DFT results

- MgZn2Te3 in Cc, Ir on Mg's site: the study of a defect in HSE06 (with r2SCAN+rVV10's lattice and size correction) HSE06 donor ionization energy 2.32 eV, defect acceptor charge transition level (CTL) relative to E_V from the HSE06 hybrid functional 1.63 eV, deepest defect level from the nearest band edge (HSE06) 0.95 eV
- B3 beryllium telluride, H interstitial defect (Hᵢ): the study of a defect in HSE06 (with r2SCAN+rVV10's lattice and size correction) HSE06 donor ionization energy 1.78 eV, defect acceptor charge transition level (CTL) relative to E_V from the HSE06 hybrid functional 0.88 eV, deepest defect level from the nearest band edge (HSE06) 0.88 eV, H⁺ interstitial formation energy at the valence band edge with respect to gas-phase H₂ (HSE06 hybrid functional) 1.55 eV